Crystal	Method	Remark	Result
MgSe2 (100) (Pa-3) on a magnesium oxide (100) (Fm-3m) substrate	r2SCAN+rVV10 with HSE06 band edges	-	E_v(MgSe2) - E_v(MgO) 0.455 eV; E_c(MgSe2) - E_c(MgO) -3.57 eV
P-3m1 BaMg2Sb2(0001) on F-43m BeS(110)	r2SCAN+rVV10 with HSE06 band edges	-	E_v(BaMg2Sb2) - E_v(BeS) 2.83 eV; E_c(BaMg2Sb2) - E_c(BeS) -0.09 eV
thulium oxyiodide (001) (P4/nmm) on a copper cadmium tin sulfide (001) (I-42m) substrate	r2SCAN+rVV10 with HSE06 band edges	4f levels left out	E_v(TmOI) - E_v(Cu2CdSnS4) -1.45 eV; E_c(TmOI) - E_c(Cu2CdSnS4) 1.49 eV
SrMg2As2 (0001) (P-3m1) on a copper cadmium germanium sulfide (010) (Pmn21) substrate	r2SCAN+rVV10 with HSE06 band edges	-	E_v(SrMg2As2) - E_v(Cu2CdGeS4) 1.24 eV; E_c(SrMg2As2) - E_c(Cu2CdGeS4) 1.40 eV
I-42d CuAlSe2(110) on I-42d MgSiAs2(110)	r2SCAN+rVV10 with HSE06 band edges	this method missed its lab check	E_v(CuAlSe2) - E_v(MgSiAs2) -0.22 eV; E_c(CuAlSe2) - E_c(MgSiAs2) 0.33 eV
Fm-3m RbCl(100) on F-43m InSb(100)	r2SCAN+rVV10 with HSE06 band edges	-	E_v(RbCl) - E_v(InSb) -3.67 eV; E_c(RbCl) - E_c(InSb) 2.40 eV
titanium nickel tin (110) (F-43m) on a cuprous oxide (110) (Pn-3m) substrate	r2SCAN+rVV10 with HSE06 band edges	-	E_v(TiNiSn) - E_v(Cu2O) 0.778 eV; E_c(TiNiSn) - E_c(Cu2O) -0.578 eV
sodium telluride (111) (Fm-3m) on a phosphorus (010) (Cmce) substrate	r2SCAN+rVV10 with HSE06 band edges	-	E_v(Na2Te) - E_v(P) -0.387 eV; E_c(Na2Te) - E_c(P) 1.94 eV
Ba3As2O8 (0001) (R-3m) on a thallium indium diselenide (110) (I4/mcm) substrate	r2SCAN+rVV10 with HSE06 band edges	-	E_v(Ba3As2O8) - E_v(TlInSe2) -2.60 eV
InGaAs2 (001) (P-4m2) [zincblende (100)] on a copper(I) iodide (100) (F-43m) substrate, coincidence cell 2	r2SCAN+rVV10 with HSE06 band edges	not checked against measurements	E_v(InGaAs2) - E_v(CuI) -0.08 eV; E_c(InGaAs2) - E_c(CuI) -2.08 eV
P-421m BaSe3(001) on Ia-3 Lu2O3(100)	r2SCAN+rVV10 with HSE06 band edges	-	E_v(BaSe3) - E_v(Lu2O3) 2.02 eV; E_c(BaSe3) - E_c(Lu2O3) -1.84 eV
cadmium sulfide (10-10) (P63mc) on a cadmium selenide (10-10) (P63mc) substrate	r2SCAN+rVV10 with HSE06 band edges	-	E_v(CdS) - E_v(CdSe) -0.55 eV; E_c(CdS) - E_c(CdSe) 0.18 eV
BaTiSi3O9 (0001) (P-6c2) on a rubidium trisulfide (110) (Cmc21) substrate	r2SCAN+rVV10 with HSE06 band edges	-	E_v(BaTiSi3O9) - E_v(Rb2S3) -2.65 eV; E_c(BaTiSi3O9) - E_c(Rb2S3) 0.02 eV
SrMg2N2 (0001) (P-3m1) on a zirconia (101) (P42/nmc) substrate	r2SCAN+rVV10 with HSE06 band edges	-	E_v(SrMg2N2) - E_v(ZrO2) 1.45 eV; E_c(SrMg2N2) - E_c(ZrO2) -1.30 eV
germanium dioxide (10-11) (P3121) on a silica (01-11) (P3221) substrate	r2SCAN+rVV10 with HSE06 band edges	-	E_v(GeO2) - E_v(SiO2) -0.12 eV; E_c(GeO2) - E_c(SiO2) -2.55 eV
zirconia (111) (Fm-3m) on a lanthanum oxyselenide (0001) (P-3m1) substrate	r2SCAN+rVV10 with HSE06 band edges	-	E_v(ZrO2) - E_v(La2O2Se) -2.02 eV; E_c(ZrO2) - E_c(La2O2Se) -0.288 eV
NbBO4 (110) (I41/amd) on a scandium niobate (010) (P2/c) substrate	r2SCAN+rVV10 with HSE06 band edges	-	E_v(NbBO4) - E_v(ScNbO4) 0.242 eV; E_c(NbBO4) - E_c(ScNbO4) -0.591 eV
potassium niobate (100) (Amm2) on an indium phosphide (100) (F-43m) substrate, coincidence cell 2	r2SCAN+rVV10 with HSE06 band edges	-	E_v(KNbO3) - E_v(InP) -1.17 eV; E_c(KNbO3) - E_c(InP) 0.737 eV
gallium nitride (11-20) (P63mc) on a germanium dioxide (10-10) (P3121) substrate	r2SCAN+rVV10 with HSE06 band edges	-	E_v(GaN) - E_v(GeO2) 1.64 eV; E_c(GaN) - E_c(GeO2) -0.59 eV
tin dioxide (100) (P42/mnm) on a calcium orthostannate (101) (Pbam) substrate, coincidence cell 2	r2SCAN+rVV10 with HSE06 band edges	-	E_v(SnO2) - E_v(Ca2SnO4) -0.734 eV; E_c(SnO2) - E_c(Ca2SnO4) -2.36 eV
F-43m BeTe(110) on P41212 MgAs4(100)	r2SCAN+rVV10 with HSE06 band edges	-	E_v(BeTe) - E_v(MgAs4) -0.33 eV; E_c(BeTe) - E_c(MgAs4) 0.65 eV
neodymium(III) sulfide (101) (Pnma) on a potassium telluride (110) (Fm-3m) substrate	r2SCAN+rVV10 with HSE06 band edges	4f levels left out	E_v(Nd2S3) - E_v(K2Te) -0.485 eV; E_c(Nd2S3) - E_c(K2Te) -1.84 eV
P-4m2 AlInAs2(112) [zincblende (110)] on I-42d CdSnP2(110), fit 2	HSE06	not checked against measurements	E_v(AlInAs2) - E_v(CdSnP2) 0.19 eV; E_c(AlInAs2) - E_c(CdSnP2) 0.40 eV
nickel chloride (0001) (R-3m) on a barium zinc oxysulfide (110) (Cmcm) substrate	r2SCAN+rVV10 with HSE06 band edges	-	E_v(NiCl2) - E_v(BaZnOS) -2.72 eV; E_c(NiCl2) - E_c(BaZnOS) -1.87 eV
magnesium germanide (111) (Fm-3m) on a magnesium titanate (0001) (R-3) substrate	r2SCAN+rVV10 with HSE06 band edges	-	E_v(Mg2Ge) - E_v(MgTiO3) 4.67 eV; E_c(Mg2Ge) - E_c(MgTiO3) -0.17 eV
lead selenide (111) (Fm-3m) on a molybdenum diselenide (0001) (P63/mmc) substrate	r2SCAN+rVV10 with HSE06 band edges	-	E_v(PbSe) - E_v(MoSe2) 1.12 eV
alumina (0001) (R-3c) on an In4Sn3O12 (001) (P-1) substrate	r2SCAN+rVV10 with HSE06 band edges	-	E_v(Al2O3) - E_v(In4Sn3O12) 1.63 eV; E_c(Al2O3) - E_c(In4Sn3O12) 7.05 eV
zirconium trisulfide (001) (P21/m) on a gallium arsenide (110) (F-43m) substrate	r2SCAN+rVV10 with HSE06 band edges	-	E_v(ZrS3) - E_v(GaAs) -1.23 eV; E_c(ZrS3) - E_c(GaAs) -0.569 eV
lithium oxide (111) (Fm-3m) on a gadolinium scandate (110) (Pnma) substrate	r2SCAN+rVV10 with HSE06 band edges	4f levels left out	E_v(Li2O) - E_v(GdScO3) -0.718 eV; E_c(Li2O) - E_c(GdScO3) -0.334 eV
zinc orthostannate (100) (Imma) [spinel (110)] on a ScNiBi (110) (F-43m) substrate	r2SCAN+rVV10 with HSE06 band edges	-	E_v(Zn2SnO4) - E_v(ScNiBi) -2.38 eV; E_c(Zn2SnO4) - E_c(ScNiBi) 0.23 eV
HgCdTe2 (001) (P-4m2) [zincblende (100)] on a tetracalcium trialuminate (100) (I-43m) substrate	r2SCAN+rVV10 with HSE06 band edges	-	E_v(HgCdTe2) - E_v(Ca4Al6O13) 2.05 eV; E_c(HgCdTe2) - E_c(Ca4Al6O13) -3.11 eV
platinum diphosphide (110) (Pa-3) on a platinum dioxide (100) (Pnnm) substrate	r2SCAN+rVV10 with HSE06 band edges	-	E_v(PtP2) - E_v(PtO2) 0.09 eV; E_c(PtP2) - E_c(PtO2) -0.27 eV